DFT results

Within r²SCAN shifted to the HSE06 gap, AgSO4 (I-4) is found to have a computed optical absorption onset relative to E_g of 0.18 eV, a direct optical absorption onset E_onset at 10 μm⁻¹ of 2.08 eV, a direct absorption coefficient at 589 nm of 27 per μm and an ideal solar conversion efficiency of a 0.5 micron thick PV cell without phonon-assisted absorption of 16.6 %. RbAlMo2O8 (P-3m1) was studied in r²SCAN, where its lowest zone-centre optic mode frequency (negative when imaginary) equals -30.99 cm-1, its average high-frequency dielectric constant equals 2.871, its n_avg (long-wavelength limit, mean over directions) equals 1.694 and its extraordinary minus ordinary refractive index equals -0.037. Within r²SCAN, K3Na2InO4 (No. 14) is found to have a number of electrons in occupied 3p states per K atom of 6.0, a normalized first moment of the occupied K 3p projected density of states about the VBM of -12.72 eV, a number of electrons in occupied 5s states per In atom of 0.8, a normalized first moment of the occupied In 5s projected density of states about the VBM of -5.38 eV, a number of electrons in occupied 5p states per In atom of 0.9 and a normalized first moment of the occupied In 5p projected density of states about the VBM of -1.61 eV. Within PBEsol, ordered Ga0.25Al0.75P0.25As0.75 (No. 8) (-1% equibiaxial strain in (010)) is found to have an average volume per atom of 21.9 Å3/atom.